Q: What does PBE+D2 give for trigonal Te in P3121?
A: The unit cell volume is 96.99 Å³, the number of atoms in the cell is 3 and the volume per atom is 32.33 Å³.